Simulation summary

We ran r²SCAN on Cu2Ga2TeSe3 (C2) (at 300 K) and found that its median mean free path Λ of thermal energy carriers is 170 nm, its median group velocity of heat-carrying phonons is 2.4 km s⁻¹ and its median τph (heat carriers) is 66 ps.

When orthorhombic vanadium(III) oxyfluoride (Pmn21) is calculated with Boltzmann equation in the hybrid HSE06, the relative weight of the Wigner coherence term in κ_lat at 300 K (BTE with the HSE06 hybrid functional) is 5.77 % and the mean relative phonon linewidth at 300 K (HSE06) is 1.2 %.

When Mg3Cu2 (P-3m1) is calculated with r²SCAN, the Cu-3d N(EF) per eV per Cu atom is 0.053.

When amorphous Ge0.31Te0.37Se0.32 is calculated with r²SCAN (remark: a learned potential made the glass), the DC dielectric constant is 18.107.

We ran r²SCAN on hexagonal CuCa4P3 (P63/mmc) and found that its Cu–P nearest-neighbor distance is 2.51 angstrom and its Ca–P nearest-neighbor distance is 2.69 angstrom.

We ran r2SCAN+rVV10 on HfW2(111) deposited on CaTi2O4(001) and found that its work of separation W_sep is 3.29 J/m², its shortest interatomic distance across the interface is 2.07 angstrom and its Φ(film) − Φ(substrate) is 0.95 eV.

When tetragonal CuMoTi2 (P4/mmm) (same cell size and shape as Ti2MoAl) is calculated with r²SCAN, the resistivity ρ at 300 K is 37.6 micro-ohm cm.

We ran GGA-PBEsol on hexagonal magnesium boron nitride (P63/m) and found that its static refractive index n(0) averaged over directions is 2.304 and its birefringence Δn (ne − no) is -0.284.

We ran r²SCAN on Zr3PtCu2Al3 (P-62m) and found that its CIE L* is 77, its CIELAB a* is 2, its CIELAB yellow-blue coordinate b* is 1 and its CIELAB chroma C* is 2.

We ran r2SCAN+rVV10 on monoclinic RuK3Cl6 (P21/c) and found that its Ru magnetic moment is 0.75 Bohr magnetons.

When FeSi-type osmium monosilicide is calculated with r²SCAN, the B/G ratio is 2.54, the longitudinal wave velocity is 5.04 km s⁻¹, the shear wave velocity is 2.56 km s⁻¹, the average acoustic velocity is 2.87 km s⁻¹, the θ_Debye is 359 K and the glass limit of κ_lat is 1.0 W/(m K).

When orthorhombic AuLaBaTeS2 (Cmcm) is calculated with r2SCAN+rVV10, the Ba 5p orbital occupancy per atom is 6.0, the occupied Ba 5p band center relative to the valence band maximum is -13.34 eV, the La 5d orbital occupancy per atom is 1.9, the La 4f orbital occupancy per atom is 0.2, the occupied La 4f band center relative to the valence band maximum is -1.63 eV and the Au 5d orbital occupancy per atom is 9.7.

When a cadmium interstitial in orthorhombic BeCdSe2 (Pna21) is calculated with r2SCAN with HSE06 band edges, the emission linewidth at 300 K for hole capture by the +1 charge state is 0.35 eV.

We ran HSE06 on a substitutional scandium impurity at the silicon site neighboring a hydrogen interstitial in 4H-silicon carbide (remark: at or just beyond a band edge in HSE06) and found that its transition level ε(+/0) measured from the VBM is -0.06 eV and its transition level ε(+/0) measured down from the CBM is 3.20 eV.

When Nb on Ti's site in CuTiPSe5 (P-1) (site 2i at 0.23 0.5 0.5, in the growth that favours it most) is calculated with r2SCAN+rVV10 with HSE06 band edges, the defect formation energy of the +1 charge state for EF at the valence band edge is 0.05 eV and the defect formation energy of the 0 charge state for EF at the valence band edge is 0.19 eV.

When Ni2Cu3 (R-3m) is calculated with rev-vdW-DF2 (remark: doubtful: it includes the strain energy of another functional's geometry), the E_form is 0.01 eV/atom.

We ran HSE06 on trigonal AlB2N3 (P3m1) ((11-20) biaxial strain, ε = +1%) and found that its calculated lowest direct bandgap is 5.661 eV.

We ran r²SCAN on ZrPdSi (P21/m) and found that its imaginary dielectric function ε2 (interband only) at 3 eV is 16 and its imaginary dielectric function ε2 (interband only) at 5 eV is 8.4.

When orthorhombic UScAgSe4 (Imma) is calculated with r2SCAN+rVV10, the E_form is -1.37 eV/atom.

When rhombohedral Cu3RhCa2 (R-3m) is calculated with r²SCAN, the volume is 16.8 Å^3/atom.

We ran r²SCAN on rhombohedral In2Ag4MgLa (R-3m) and found that its In 5s orbital occupancy per atom is 1.4, its occupied In 5s band centre relative to EF is -5.78 eV, its In 5p orbital occupancy per atom is 2.8 and its occupied In 5p band centre relative to EF is -2.42 eV.

We ran HSE06 on triclinic V6Fe4Cu3O24 (P1) and found that its optical permittivity ε_opt is 4.64, its refractive index is 2.15, its Δn is 0.115, its normal-incidence reflectivity from ε∞ is 0.134 and its electronic polarizability is 60.1 Å³ per formula unit.

We ran r²SCAN on rhombohedral yttrium indium oxide (R-3) and found that its modulus of rigidity (G) is 62 GPa and its tensile modulus is 165 GPa.

When holes in hexagonal Ba3BO7P (P63mc) is calculated with r2SCAN+SOC, the thermopower S with 1e+18 carriers/cm³ at 300 K is 629 uV/K, the thermopower S with 1e+19 carriers/cm³ at 300 K is 431 uV/K, the thermopower S with 1e+20 carriers/cm³ at 300 K is 233 uV/K and the thermopower S with 1e+21 carriers/cm³ at 300 K is 57 uV/K.